First-principles data

We ran r2SCAN+rVV10 on GaNa3K2Br6 (space group No. 12) and found that its conduction-band effective mass along b is 0.51 m_e, its electron effective mass along the c axis is 1.1 m_e and its effective mass of electrons normal to the (100) plane is 19 m_e. We ran DFT-r2SCAN on Zr2TiNb (space group Fm-3m) and found that its μ_Zr is 0.17 μ_B, its μ_Ti is 1.42 μ_B and its μ_Nb is -1.23 μ_B.